First-principles data

Crystal, Symmetry, Theory, rms displacement of Cu along c at 298 K [Å], Square root of the mean-square displacement (MSD) of Cu along an axis normal to c at 298 K [Å], rms displacement of Hg along c at 298 K [Å], Square root of the mean-square displacement (MSD) of Hg along an axis normal to c at 298 K [Å], rms displacement of Si along c at 298 K [Å], Square root of the mean-square displacement (MSD) of Si along an axis normal to c at 298 K [Å]
Cu2HgSiSe4, I-42m, r2SCAN, 0.144, 0.134, 0.160, 0.145, 0.093, 0.091